Formula  Symmetry  System  Method  Mean lattice thermal conductivity in grains of 50 nm at 300 K by the Boltzmann equation in r2SCAN, with one element's mass changed [W/(m K)]
CaPo  Fm-3m  temperature: 300, grain: 50, mass of: Ca, mass: 137.3  Boltzmann equation in r2SCAN, with Ca's mass set to 137.3  3.64